Computed values

## Al0.75Ga0.25P0.4375Sb0.5625–AlSb0.6875As0.3125 heterointerface, (001) orientation, at the in-plane lattice constant of InP
HSE06 + SOC results
valence band offset (Al0.75Ga0.25P0.4375Sb0.5625 relative to AlSb0.6875As0.3125): -0.166 eV
theoretical bandgap of Al0.75Ga0.25P0.4375Sb0.5625: 1.344 eV
theoretical bandgap of AlSb0.6875As0.3125: 1.324 eV